Simulation summary

| Compound | Space group | Method | Remark | Result |
|---|---|---|---|---|
| RbKZnTe | No. 216 | RPA@r2SCAN | doubtful: it includes the strain energy of another functional's geometry | enthalpy of formation -0.70 eV/atom |
| copper iron diselenide | No. 111 | r2SCAN+D4 | - | calculated bandgap 0.57 eV |
| Rb2KNbO4 | No. 121 | r2SCAN meta-GGA | - | V/N 23.5 Å^3/atom |
| (201) BaZnSbF surface | No. 129 | r2SCAN+rVV10 | - | surface energy σ 0.66 J/m2 |
| BaErP2O8 | No. 164 | MACE-MPA-0 (machine-learned potential) | - | minimum optical phonon frequency ω_min at the Γ point (imaginary modes negative) 35.68 cm⁻¹ |
| Sr2HfS4 | No. 55 | r2SCAN+rVV10 | - | average vibrational frequency of the strontium atoms 125 cm⁻¹; average vibrational frequency of the hafnium atoms 101 cm⁻¹; average vibrational frequency of the sulfur atoms 234 cm⁻¹ |
| Hf2Sb3Te | No. 8 | r2SCAN+rVV10, with independent particles | - | k (film, λ = 248 nm) 2.83; refractive index n of the film at 248 nm 2.33 |
| Cr(110) on Mo-ended MoC(0001) (tungsten carbide structure) | - | r2SCAN+rVV10 | - | ideal work of separation 4.61 J/m2; metal–substrate work of adhesion W_a (not exceeding 2σ_metal) 4.61 J/m2; angle of contact 62 °; separation between the metal and substrate slabs 2.33 angstrom |